Simulation summary

DFT-r2SCAN run on BiRbF6 (space group R-3, no. 148) finished: unit cell volume (hexagonal axes, 24 atoms) = 402.5 Å³, volume per atom = 16.77 Å³
PET-OMAD-S (machine-learned potential) run on NbAuN2 (space group R-3m, no. 166) finished: volume of the unit cell (hexagonal axes, 12 atoms) = 156.2 Å³, volume per atom = 13.02 Å³
DFT-PBEsol run on Ba2Ge3 (space group Imm2) finished: unit cell volume (Z = 2) = 310.9 Å³
optB88-vdW run on GaYN2 (space group P-4m2, no. 115) finished: conventional cell volume = 60.15 Å³, number of atoms in the cell = 4
DFT-PBE run on InCu (space group Pm-3m, no. 221) finished: volume of the conventional unit cell (2 atoms) = 35.77 Å³
DFT-PBE run on Sc2O3 (space group R-3c, no. 167) finished: volume of the conventional unit cell (hexagonal axes) = 356.9 Å³, number of formula units Z = 6
r2SCANh run on CuSb31O48 (space group P1, no. 1) finished: unit cell volume = 1363 Å³, number of formula units Z = 1
DFT (LDA) run on Sn2Zn3Cu (space group Pmm2, no. 25) finished: unit cell volume (Z = 1) = 108.1 Å³, volume per atom = 18.02 Å³
DFT-PBEsol run on ZrCe3O8 (space group P4/mmm, no. 123) finished: unit cell volume = 150.2 Å³, number of atoms in the cell = 12
DFT-r2SCAN run on Mn3Al4 (space group C2/m) finished: unit-cell volume = 201.7 Å³, number of formula units Z = 2
DFT-PBEsol run on CaSrF4 (space group R-3m, no. 166) finished: unit cell volume (hexagonal axes) = 263.6 Å³, number of formula units Z = 3
PET-OMat-S (machine-learned potential) run on HgCu2SiSTe2Se (space group Cm, no. 8) finished: volume of the conventional unit cell = 401.1 Å³, number of atoms in the cell = 16
r2SCAN+D3(BJ) run on A15 SnV3 (space group Pm-3n, no. 223) finished: conventional cell volume = 118.0 Å³, number of formula units Z = 2
DFT-r2SCAN run on Ga3Ba3Si (space group Imm2, no. 44) finished: volume of the unit cell (14 atoms) = 444.4 Å³, volume per atom = 31.74 Å³
SevenNet-0 (machine-learned potential) run on LiNb3O8 (space group Cm) finished: cell volume V (24 atoms) = 335.1 Å³
r2SCAN+rVV10 run on Cs3Ca2CuCl9 (space group C2/m) finished: cell volume = 851.1 Å³, number of atoms in the cell = 30